Computed values

| crystal | symmetry | method | result |
|---|---|---|---|
| rhombohedral LaAlH6 | R-3m, rhombohedral | BLYP | conventional cell volume (hexagonal axes) 240.3 Å³; number of atoms in the cell 24 |
| tetragonal Mg2SiSn | I4/mmm, tetragonal | DFT (LDA) | conventional cell volume 158.8 Å³; number of formula units Z 2 |
| monoclinic Y4SiSbSe2 | P2/m, monoclinic | r2SCAN+rVV10 | conventional cell volume 205.4 Å³; number of atoms in the cell 8 |
| tetragonal Sc2MgPd9 | P4/mmm, tetragonal | DFT-r2SCAN | conventional cell volume 186.5 Å³; number of formula units Z 1 |